{"formula": "In6BiSb2Te2Se", "sg": "C2/m, monoclinic", "xc": "GGA-PBEsol", "cell volume V (Z = 2) [Å³]": 668.1}
{"formula": "AuCuBi", "sg": "P4/nmm", "xc": "GGA-PBEsol", "cell volume V (6 atoms) [Å³]": 116.7}
{"formula": "Pb3Hf2TiO9", "sg": "Pm, monoclinic", "xc": "GGA-PBEsol", "cell volume V (Z = 1) [Å³]": 203.3}
{"formula": "KMg4Sb3", "sg": "P4/mmm, tetragonal", "xc": "LDA", "cell volume V (8 atoms) [Å³]": 229.8}
{"formula": "WMo3S8", "sg": "Pmm2", "xc": "GFN1-xTB (tight binding)", "remark": "doubtful: it relaxed to a cell whose proportions differ from the given one's by over 8%", "cell volume V [Å³]": 210.9, "number of atoms in the cell": 12}
{"formula": "AuMg4", "sg": "I4/mmm, tetragonal", "xc": "HISS", "cell volume V [Å³]": 205.1, "number of formula units Z": 2, "volume per atom [Å³]": 20.51}
{"formula": "Ti4WRu3", "sg": "P4/mmm", "xc": "OFR2", "cell volume V [Å³]": 116.9, "number of atoms in the cell": 8}
{"formula": "Mg2GeO4", "sg": "Imma, orthorhombic", "xc": "r²SCAN", "cell volume V [Å³]": 289.0, "number of atoms in the cell": 28}
{"formula": "Li6Ba2Au", "sg": "P-3m1", "xc": "r2SCAN+rVV10", "cell volume V (18 atoms) [Å³]": 518.4, "volume per atom [Å³]": 28.80}
{"formula": "FeSi-type OsSi", "sg": "P2_13, cubic", "xc": "optB88-vdW", "cell volume V [Å³]": 112.8, "number of formula units Z": 4, "volume per atom [Å³]": 14.10}
{"formula": "B2 ZrPd", "xc": "r²SCAN", "cell volume V (Z = 1) [Å³]": 37.22, "volume per atom [Å³]": 18.61}
{"formula": "PbZnTe2", "sg": "P3m1, trigonal", "xc": "r2SCAN+rVV10", "cell volume V (Z = 1) [Å³]": 128.2, "volume per atom [Å³]": 32.04}
{"formula": "Co5Pd", "sg": "P4/mmm", "xc": "GGA-PBEsol", "cell volume V (6 atoms) [Å³]": 66.93, "volume per atom [Å³]": 11.16}
{"formula": "Mg3Pd4In2", "sg": "P-3m1, trigonal", "xc": "MACE-MPA-0 (machine-learned potential)", "cell volume V [Å³]": 157.4, "number of formula units Z": 1, "volume per atom [Å³]": 17.49}
{"formula": "HfRhSiP", "sg": "P4/nmm, tetragonal", "xc": "PET-OMAD-S (machine-learned potential)", "cell volume V (Z = 2) [Å³]": 122.1}
{"formula": "CoCuAl2", "sg": "P2/m", "xc": "MACE-MPA-0 (machine-learned potential)", "cell volume V (Z = 1) [Å³]": 51.42}